Simulation summary

- LaAlGe (space group I4₁md): DFT-PBEsol cell volume V 273.6 Å³, number of atoms in the cell 12
- (CH₄)₈(CS₂) (space group C2): r²SCAN+rVV10 cell volume V (86 atoms) 868.6 Å³
- wurtzite MgTe: PET-MAD-S 1.6+D3(BJ) (machine-learned potential) cell volume V 132.7 Å³, number of atoms in the cell 4
- BaNiPtGe₂ (space group I4̄m2): DFT-r2SCAN cell volume V 214.9 Å³, number of atoms in the cell 10, volume per atom 21.49 Å³
- TaSiGeC (space group R3m): DFT-PBE cell volume V (hexagonal axes) 203.6 Å³, number of formula units Z 3
- ScSn₂Bi₃ (space group P4/nmm): r²SCAN+rVV10 cell volume V 345.8 Å³, number of formula units Z 2, volume per atom 28.82 Å³
- ReF6 (space group R-3): rVV10 cell volume V (hexagonal axes, Z = 3) 292.0 Å³, volume per atom 13.90 Å³
- Zn₈Pb (space group I4/mmm): DFT-HSE06 cell volume V (18 atoms) 311.2 Å³, volume per atom 17.29 Å³